- hexagonal ScCo6P4 (space group P-6m2): DFT-r2SCAN density of states at the Fermi level 0.067 per eV per atom
- Y5ON4 (space group Immm): DFT-r2SCAN density of states at the Fermi level 0.14 per eV per atom
- cubic NaPt3O4 (space group Pm-3n): DFT-r2SCAN density of states at the Fermi level 0.13 per eV per atom
- La3Ni4Sn2 (space group C2/m): DFT-r2SCAN density of states at the Fermi level 0.58 per eV per atom